Simulation summary

Calculations on NbPtRh (Cmcm) with r2SCAN meta-GGA yield a bare conduction-electron plasma energy Ep of 4.32 eV, a smallest eigenvalue of the unscreened plasma frequency tensor of 3.41 eV, a lowest bulk plasmon energy of 12.81 eV, a fraction of incident sunlight absorbed by an opaque specimen of 39 %, a T_vis of a 10 nm film of 16 % and a hyperbolic bandwidth of 0.00 eV.

With r2SCAN with spin–orbit coupling, we obtain for BaBrF₅Sn₂ (P4/nmm) a spin-splitting energy ΔE (VB) of 0.00 meV, a spin-splitting parameter α of the valence band of 0.00 eV Å, a spin splitting of the conduction band of 0.00 meV and a k-linear conduction-band spin-splitting coefficient of 0.00 eV Å.